Calculated properties

SrOs4Sb12 (Im-3); a learned potential, quasi-harmonic to first order, at constant pressure, on a structure that the potential relaxed and DFT didn't; MLIP-predicted specific heat at constant pressure at 300 K 413 J/(mol K)
Ba$_3$Tb$_3$B$_5$O$_{15}$ (No. 186); a learned potential, quasi-harmonic to first order, at constant pressure, on a structure that the potential relaxed and DFT didn't; MLIP-predicted specific heat at constant pressure at 300 K 447 J/(mol K)
Laves phase Mg$_2$Ir$_3$Si; a learned potential, quasi-harmonic to first order, at constant pressure, on a structure that the potential relaxed and DFT didn't; MLIP-predicted specific heat at constant pressure at 300 K 142.2 J/(mol K)
Li$_4$Ni$_3$Zn$_3$ (No. 160); PET-OMat, quasi-harmonic to first order, at constant pressure (on a structure that the potential relaxed and DFT didn't); MLIP-predicted specific heat at constant pressure at 300 K 229 J/(mol K)
SmDyCuCoO$_6$ (No. 146); a learned potential, quasi-harmonic to first order, at constant pressure, on a structure that the potential relaxed and DFT didn't; MLIP-predicted specific heat at constant pressure at 300 K 203 J/(mol K)
NaNbSe$_2$ (No. 194); PET-OMAD, quasi-harmonic to first order, at constant pressure (on a structure that the potential relaxed and DFT didn't); MLIP-predicted specific heat at constant pressure at 300 K 94.8 J/(mol K)
Cr$_8$Al$_3$B$_6$ (No. 65); a learned potential, quasi-harmonic to first order, at constant pressure, on a structure that the potential relaxed and DFT didn't; MLIP-predicted specific heat at constant pressure at 300 K 314 J/(mol K)
Ni3Ga4Al3 (Im-3m); a learned potential, quasi-harmonic to first order, at constant pressure, on a structure that the potential relaxed and DFT didn't; MLIP-predicted specific heat at constant pressure at 300 K 235 J/(mol K)